Ag2SiTe3 (space group Cm, #8)
functional: TASK
calculated bandgap energy: 0.00 eV

In4TiVF2Cl8 (space group I4/mmm, #139)
functional: hybrid DFT (HSE06)
calculated bandgap energy: 0.62 eV

Zr2GeSi (space group P2_1/m, #11)
functional: DFT (r2SCAN)
unscreened Drude plasma energy: 2.62 eV
minimum unscreened ħω_p over polarizations: 2.55 eV
lowest volume plasmon energy Ep: 17.78 eV
αs (opaque sample): 46 %
T_vis of a 10 nm film: 28 %
width of the hyperbolic region: 0.00 eV

Cd4ZnSTe4 (space group R3m, #160)
functional: DFT-LDA
remark: doubtful: the gap is so narrow that the bands may be inverted
directionally averaged hole effective mass (harmonic mean): 0.126 m_0

ZrSeS (space group P6_3mc, #186)
functional: r2SCAN+rVV10 shifted to the HSE06 gap
calculated offset of the absorption onset above the band gap: 0.62 eV
energy at which direct absorption first reaches 10 per micrometre: 2.14 eV
α at 589 nm (direct transitions only): 7.4 per μm
maximum theoretical PV efficiency for a 0.5-micrometer-thick absorber (direct absorption only): 14.0 %

Lu5GaS9 (space group P-1, #2)
functional: DFT (r2SCAN)
elastic stiffness C44: 31.9 GPa
elastic stiffness C55: 30.3 GPa
elastic stiffness C66: 44.0 GPa
elastic stiffness C14: -1.5 GPa
elastic stiffness C15: 3.2 GPa
elastic stiffness C16: -1.0 GPa

Sb3O4Cl (space group P2/c, #13)
functional: DFT (r2SCAN)
hole effective mass along the b axis: 2.8 m_0
mh* (6° from a): 2.9 m_0
effective mass of holes at 6° to the ab-plane normal: 5.6 m_0

BaInGaF6 (space group P3m1), Sn on In's site
functional: hybrid DFT (HSE06)
(−/+) transition level above the valence band: 3.03 eV
(−/+) transition level below the conduction band: 1.78 eV

AlTa2O6 (space group Cmmm, #65), temperature: 300
functional: DFT (r2SCAN)
highest directional κL at 300 K (r2SCAN): 11.74 W/m-K
κL (avg., isotopically pure, 300 K, r2SCAN-BTE): 10.98 W/m-K
four-phonon contribution to the total scattering rate of heat-carrying phonons at 300 K (BTE, r2SCAN): 6.9 %
phonon MFP at 50% of cumulative κL at 300 K from the Boltzmann transport equation with r2SCAN: 52.1 nm
lattice thermal conductivity along the a axis at 300 K from the Boltzmann transport equation with r2SCAN: 10.13 W/m-K
lattice thermal conductivity along the b axis at 300 K (BTE, r2SCAN): 11.04 W/m-K

Mg2IrAu (space group P4/mmm, #123)
functional: DFT (r2SCAN)
L* value: 83
CIELAB a*: 0.00
CIELAB b*: 5
chroma C*: 5

WMo (space group Cmmm), (010) surface
functional: DFT (r2SCAN)
vacuum work function: 4.70 eV

CrGe2 (space group P6_222, #180)
functional: DFT (r2SCAN)
E_form: 0.24 eV per atom

SrAu2Ga2Sn (space group P-3m1, #164)
functional: DFT (r2SCAN)
optical dielectric constant (real part, 633 nm): -16
Im(ε) at 633 nm: 20

SrVO2(SeO3)F (space group Pbca, #61)
functional: DFT (r2SCAN)
E_hull: 0.0 meV/atom
E_coh per atom: 5.07 eV per atom
mass density: 4.14 g/cc

LaOsGe3 (space group I4mm, #107)
functional: DFT (r2SCAN)
ρλ along the worst axis: 25.7 ×10⁻¹⁶ Ω m²

CdCo16Ge7O32 (space group Cm, #8)
functional: hybrid DFT (HSE06)
net magnetization: 0.00 μ_B/atom